Calculated properties

[LDA] H2CdO2 (space group P-3m1, No. 164): unit cell volume = 44.56 Å³, number of formula units Z = 1
[r²SCAN+U] TiTbLa2O6 (space group P2_1/c, No. 14): conventional cell volume (60 atoms) = 840.6 Å³
[LDA] GeC (space group P6_3/mmc, No. 194): volume of the conventional unit cell = 61.26 Å³, number of formula units Z = 2
[r²SCAN+rVV10] Cs3Sb (space group P6_3/m, No. 176): unit cell volume = 467.1 Å³, number of formula units Z = 2
[r2SCAN] AgSbSiO5 (space group Pnna, No. 52): cell volume = 861.4 Å³, number of formula units Z = 8, volume per atom = 13.46 Å³
[r2SCAN] Ag2Na (space group Fd-3m, No. 227): unit cell volume (Z = 8) = 496.3 Å³
[r2SCAN] AlAuCuMn (space group F-43m, No. 216): cell volume V (16 atoms) = 233.8 Å³
[r2SCAN] LaRuOsSi2 (space group Cmme): unit cell volume (20 atoms) = 358.4 Å³, volume per atom = 17.92 Å³